Calculated properties

NbCoSi (F-43m), on the lattice of VCoSi | DD-RSH-CAM | calculated lowest direct band-gap energy E_dir 1.446 eV | largest atomic spin magnetic moment 0.000 Bohr magnetons
AgCIrY2 (P4/mmm) | r2SCAN | imaginary dielectric function ε2 (interband only) at 0.5 eV 25 | imaginary dielectric function ε2 (interband only) at 0.75 eV 37 | imaginary dielectric function ε2 (interband only) at 1 eV 22 | imaginary dielectric function ε2 (interband only) at 1.25 eV 14 | imaginary dielectric function ε2 (interband only) at 1.5 eV 13 | imaginary dielectric function ε2 (interband only) at 2 eV 12